DFT results

- CuMn2O6 (copper manganese oxide) in P-31m: r²SCAN+U logarithmic derivative of the magnetic moment with respect to volume 0.74, K 177 GPa
- VIr2Zn in P4/mmm, at 4 GPa: r²SCAN (remark: without LO-TO splitting) top zone-centre optical mode 307 1/cm
- Ca2SnO4 in Pbam: WC computed minimum vertical band gap 2.938 eV; vs experiment: band gap = 5.05 eV
- FeMg3Si2O8 in P21/c: r²SCAN+U shifted to the HSE06 gap direct absorption onset at α = 1 μm⁻¹ 6.07 eV, computed absorption threshold measured from the band-gap energy 2.10 eV, direct absorption onset at α = 10 μm⁻¹ 6.73 eV, direct contribution to the absorption coefficient at 589 nm 0.00 per μm, ideal solar cell efficiency η (thickness L = 0.5 μm, direct absorption) 0.0 %